Calculated properties

[r2SCAN] YMnRu in Imma (remark: metallic, and in good metals electrons carry most of the heat): Pugh ratio (K/G) = 3.29, speed of sound (longitudinal) = 4.58 km s⁻¹, shear-wave speed cs = 2.13 km s⁻¹, average speed of sound = 2.40 km s⁻¹, θ_Debye = 272 K, κ_min = 0.71 W/m-K
[r2SCAN] rhombohedral LiSr₃RuO₆ in R3̄c: net magnetic moment μ = 0.00 μ_B/atom